## LiAlB14 in Imma, electrons
HSE06 + SOC results
highest power factor over relaxation time (300 K): 6.2 ×10¹⁰ W/(m K² s)
highest power factor over relaxation time (600 K): 17 ×10¹⁰ W/(m K² s)
highest power factor over relaxation time (900 K): 29 ×10¹⁰ W/(m K² s)

## SiO2 in C2221, holes
HSE06 + SOC results
highest power factor over relaxation time (300 K): 13 ×10¹⁰ W/(m K² s)
highest power factor over relaxation time (600 K): 27 ×10¹⁰ W/(m K² s)
highest power factor over relaxation time (900 K): 34 ×10¹⁰ W/(m K² s)

## orthorhombic lead(II) zirconate in Amm2, #38, holes
r2SCAN + SOC results
highest power factor over relaxation time (with a coefficient of at least 100 microvolt per K, 300 K): 3.6 ×10¹⁰ W/(m K² s)

## rhombohedral Cu3NbTe3S in R3m, #160, holes
HSE06 + SOC results
highest power factor over relaxation time (300 K): 4.4 ×10¹⁰ W/(m K² s)
highest power factor over relaxation time (600 K): 14 ×10¹⁰ W/(m K² s)
highest power factor over relaxation time (900 K): 25 ×10¹⁰ W/(m K² s)

## cubic copper monochloride in Pa-3, #205, free carriers (electrons)
r2SCAN + SOC results
remark: The undoped crystal's own electrons and holes change the coefficient by 10 μV/K or more up to 10¹⁸ per cm³ at 900 K, and the second set's often at heavier doping and lower temperature too. Those values hang on the gap, and on giving electrons and holes the same relaxation time. r2SCAN usually makes a gap too narrow. HSE06 gives these bands a gap of 2.13 eV
highest power factor over relaxation time (300 K): 2.1 ×10¹⁰ W/(m K² s)
highest power factor over relaxation time (600 K): 5.9 ×10¹⁰ W/(m K² s)
highest power factor over relaxation time (900 K): 11 ×10¹⁰ W/(m K² s)

## rhombohedral Ag4Bi3InS8 in R-3m, #166, free carriers (electrons)
HSE06 + SOC results
highest power factor over relaxation time (with a coefficient of at least 100 microvolt per K, 600 K): 3.9 ×10¹⁰ W/(m K² s)

## forsterite (dimagnesium silicate), free carriers (electrons)
HSE06 + SOC results
highest power factor over relaxation time (300 K): 2.7 ×10¹⁰ W/(m K² s)
highest power factor over relaxation time (600 K): 7.6 ×10¹⁰ W/(m K² s)
highest power factor over relaxation time (900 K): 14 ×10¹⁰ W/(m K² s)

## kieserite (MgSO4·H2O), free carriers (electrons)
r2SCAN + SOC results
highest power factor over relaxation time (300 K): 3.0 ×10¹⁰ W/(m K² s)
highest power factor over relaxation time (600 K): 8.3 ×10¹⁰ W/(m K² s)
highest power factor over relaxation time (900 K): 15 ×10¹⁰ W/(m K² s)

## GeSb2Te4 in R3m, electrons
HSE06 + SOC results
highest power factor over relaxation time (300 K): 15 ×10¹⁰ W/(m K² s)
highest power factor over relaxation time (600 K): 31 ×10¹⁰ W/(m K² s)
highest power factor over relaxation time (900 K): 41 ×10¹⁰ W/(m K² s)

## triclinic Ag2VO2(AsO4) in P-1, #2, free carriers (electrons)
r2SCAN + SOC results
highest power factor over relaxation time (300 K): 15 ×10¹⁰ W/(m K² s)
highest power factor over relaxation time (600 K): 22 ×10¹⁰ W/(m K² s)
highest power factor over relaxation time (900 K): 26 ×10¹⁰ W/(m K² s)

## CsGeTaS5 in P-1, holes
r2SCAN + SOC results
remark: The undoped crystal's own electrons and holes change the coefficient by 10 μV/K or more up to 10¹⁸ per cm³ at 900 K, and the second set's often at heavier doping and lower temperature too. Those values hang on the gap, and on giving electrons and holes the same relaxation time. r2SCAN usually makes a gap too narrow. HSE06 gives these bands a gap of 1.70 eV
highest power factor over relaxation time (300 K): 10 ×10¹⁰ W/(m K² s)
highest power factor over relaxation time (600 K): 18 ×10¹⁰ W/(m K² s)
highest power factor over relaxation time (900 K): 22 ×10¹⁰ W/(m K² s)

## inverse perovskite Ba3GeO in Pnma, #62, holes
r2SCAN + SOC results
remark: The undoped crystal's own electrons and holes change the coefficient by 10 μV/K or more up to 10¹⁹ per cm³ at 600 K and up to 10²⁰ at 900 K, and the second set's often at heavier doping and lower temperature too. Those values hang on the gap, and on giving electrons and holes the same relaxation time. r2SCAN usually makes a gap too narrow. HSE06 gives these bands a gap of 0.57 eV
highest power factor over relaxation time (300 K): 15 ×10¹⁰ W/(m K² s)
highest power factor over relaxation time (600 K): 38 ×10¹⁰ W/(m K² s)
highest power factor over relaxation time (900 K): 55 ×10¹⁰ W/(m K² s)

## monoclinic zinc hexathiohypodiphosphate in C2/m, #12, free carriers (electrons)
HSE06 + SOC results
highest power factor over relaxation time (with a coefficient of at least 100 microvolt per K, 300 K): 2.7 ×10¹⁰ W/(m K² s)

## SrMgGe in Pnma, electrons
HSE06 + SOC results
highest power factor over relaxation time (with a coefficient of at least 100 microvolt per K, 300 K): 9.0 ×10¹⁰ W/(m K² s)

## cubic barium metatitanate in Pm-3m, #221, holes
HSE06 + SOC results
highest power factor over relaxation time (300 K): 41 ×10¹⁰ W/(m K² s)
highest power factor over relaxation time (600 K): 80 ×10¹⁰ W/(m K² s)
highest power factor over relaxation time (900 K): 110 ×10¹⁰ W/(m K² s)

## HgCd5O6 in C2/m, holes
r2SCAN + SOC results
remark: The undoped crystal's own electrons and holes change the coefficient by 10 μV/K or more up to 10²¹ per cm³ at 300 K, up to 10²¹ at 600 K and up to 10²¹ at 900 K, and the second set's often at heavier doping and lower temperature too. Those values hang on the overlap, and on giving electrons and holes the same relaxation time. r2SCAN can close a real gap
highest power factor over relaxation time (300 K): 24 ×10¹⁰ W/(m K² s)
highest power factor over relaxation time (600 K): 35 ×10¹⁰ W/(m K² s)
highest power factor over relaxation time (900 K): 34 ×10¹⁰ W/(m K² s)

## Ag3PO4 in Pmn21, electrons
HSE06 + SOC results
highest power factor over relaxation time (300 K): 2.8 ×10¹⁰ W/(m K² s)
highest power factor over relaxation time (600 K): 7.7 ×10¹⁰ W/(m K² s)
highest power factor over relaxation time (900 K): 14 ×10¹⁰ W/(m K² s)

## tetragonal CdGa2SnAs4 in I-42m, #121, holes
r2SCAN + SOC results
remark: The undoped crystal's own electrons and holes change the coefficient by 10 μV/K or more up to 10¹⁹ per cm³ at 600 K and up to 10¹⁹ at 900 K, and the second set's often at heavier doping and lower temperature too. Those values, of which some even have their sign reversed, hang on the gap, and on giving electrons and holes the same relaxation time. r2SCAN usually makes a gap too narrow. HSE06 gives these bands a gap of 0.57 eV
highest power factor over relaxation time (with a coefficient of at least 100 microvolt per K, 300 K): 6.3 ×10¹⁰ W/(m K² s)
highest power factor over relaxation time (with a coefficient of at least 100 microvolt per K, 600 K): 29 ×10¹⁰ W/(m K² s)

## monoclinic ScSeS in C2/m, #12, free carriers (electrons)
HSE06 + SOC results
highest power factor over relaxation time (300 K): 6.9 ×10¹⁰ W/(m K² s)
highest power factor over relaxation time (600 K): 19 ×10¹⁰ W/(m K² s)
highest power factor over relaxation time (900 K): 32 ×10¹⁰ W/(m K² s)

## Ba3Mo2O9 in R-3c, holes
r2SCAN + SOC results
remark: The holes are so heavy that they may hop rather than move in bands, which the calculation assumes
highest power factor over relaxation time (300 K): 5.5 ×10¹⁰ W/(m K² s)
highest power factor over relaxation time (600 K): 5.8 ×10¹⁰ W/(m K² s)
highest power factor over relaxation time (900 K): 5.6 ×10¹⁰ W/(m K² s)

## orthorhombic SrMgSi in Pnma, #62, free carriers (electrons)
r2SCAN + SOC results
remark: The undoped crystal's own electrons and holes change the coefficient by 10 μV/K or more up to 10¹⁸ per cm³ at 300 K, up to 10¹⁹ at 600 K and up to 10²⁰ at 900 K, and the second set's often at heavier doping and lower temperature too. Those values hang on the gap, and on giving electrons and holes the same relaxation time. r2SCAN usually makes a gap too narrow. HSE06 gives these bands a gap of 0.35 eV
highest power factor over relaxation time (with a coefficient of at least 100 microvolt per K, 300 K): 5.3 ×10¹⁰ W/(m K² s)
highest power factor over relaxation time (with a coefficient of at least 100 microvolt per K, 600 K): 40 ×10¹⁰ W/(m K² s)

## rhombohedral K3(CO3)F in R-3c, #167, free carriers (electrons)
r2SCAN + SOC results
highest power factor over relaxation time (300 K): 3.2 ×10¹⁰ W/(m K² s)
highest power factor over relaxation time (600 K): 8.9 ×10¹⁰ W/(m K² s)
highest power factor over relaxation time (900 K): 16 ×10¹⁰ W/(m K² s)

## orthorhombic AuAsSe in Pca2_1, #29, free carriers (electrons)
r2SCAN + SOC results
remark: The undoped crystal's own electrons and holes change the coefficient by 10 μV/K or more up to 10¹⁸ per cm³ at 600 K and up to 10¹⁹ at 900 K, and the second set's often at heavier doping and lower temperature too. Those values hang on the gap, and on giving electrons and holes the same relaxation time. r2SCAN usually makes a gap too narrow. HSE06 gives these bands a gap of 0.71 eV
highest power factor over relaxation time (300 K): 5.3 ×10¹⁰ W/(m K² s)
highest power factor over relaxation time (600 K): 15 ×10¹⁰ W/(m K² s)
highest power factor over relaxation time (900 K): 30 ×10¹⁰ W/(m K² s)

## orthorhombic LiLa2HO3 in Immm, #71, holes
r2SCAN + SOC results
highest power factor over relaxation time (300 K): 9.1 ×10¹⁰ W/(m K² s)
highest power factor over relaxation time (600 K): 17 ×10¹⁰ W/(m K² s)
highest power factor over relaxation time (900 K): 25 ×10¹⁰ W/(m K² s)

## TmPO4 in I41/amd, electrons
r2SCAN + SOC results
highest power factor over relaxation time (300 K): 21 ×10¹⁰ W/(m K² s)
highest power factor over relaxation time (600 K): 50 ×10¹⁰ W/(m K² s)
highest power factor over relaxation time (900 K): 71 ×10¹⁰ W/(m K² s)

## monoclinic C6H4BrCu2N5 in Cc, #9, free carriers (electrons)
r2SCAN + SOC results
remark: The undoped crystal's own electrons and holes change the coefficient by 10 μV/K or more up to 10¹⁸ per cm³ at 900 K, and the second set's often at heavier doping and lower temperature too. Those values hang on the gap, and on giving electrons and holes the same relaxation time. r2SCAN usually makes a gap too narrow; The electrons are so heavy that they may hop rather than move in bands, which the calculation assumes
highest power factor over relaxation time (300 K): 7.6 ×10¹⁰ W/(m K² s)
highest power factor over relaxation time (600 K): 9.9 ×10¹⁰ W/(m K² s)
highest power factor over relaxation time (900 K): 8.4 ×10¹⁰ W/(m K² s)

## cubic ordered Cd0.125Zn0.875Se in F-43m, #216, free carriers (electrons)
HSE06 + SOC results
highest power factor over relaxation time (300 K): 1.5 ×10¹⁰ W/(m K² s)
highest power factor over relaxation time (600 K): 4.0 ×10¹⁰ W/(m K² s)
highest power factor over relaxation time (900 K): 7.2 ×10¹⁰ W/(m K² s)

## Bi2MgSnO6 in R3, electrons
r2SCAN + SOC results
highest power factor over relaxation time (300 K): 10 ×10¹⁰ W/(m K² s)
highest power factor over relaxation time (600 K): 24 ×10¹⁰ W/(m K² s)
highest power factor over relaxation time (900 K): 32 ×10¹⁰ W/(m K² s)

## SrSnS2 in P21/c, electrons
HSE06 + SOC results
highest power factor over relaxation time (300 K): 11 ×10¹⁰ W/(m K² s)
highest power factor over relaxation time (600 K): 28 ×10¹⁰ W/(m K² s)
highest power factor over relaxation time (900 K): 47 ×10¹⁰ W/(m K² s)

## monoclinic SiPN3 in P2_1, #4, free carriers (electrons)
HSE06 + SOC results
highest power factor over relaxation time (300 K): 17 ×10¹⁰ W/(m K² s)
highest power factor over relaxation time (600 K): 60 ×10¹⁰ W/(m K² s)
highest power factor over relaxation time (900 K): 100 ×10¹⁰ W/(m K² s)

## monoclinic aluminum orthoniobate in C2/m, #12, holes
r2SCAN + SOC results
remark: The holes are so heavy that they may hop rather than move in bands, which the calculation assumes
highest power factor over relaxation time (300 K): 5.2 ×10¹⁰ W/(m K² s)
highest power factor over relaxation time (600 K): 5.2 ×10¹⁰ W/(m K² s)
highest power factor over relaxation time (900 K): 4.7 ×10¹⁰ W/(m K² s)

## orthorhombic BaZnS2 in Pnma, #62, free carriers (electrons)
HSE06 + SOC results
highest power factor over relaxation time (with a coefficient of at least 100 microvolt per K, 600 K): 8.9 ×10¹⁰ W/(m K² s)
highest power factor over relaxation time (with a coefficient of at least 100 microvolt per K, 900 K): 20 ×10¹⁰ W/(m K² s)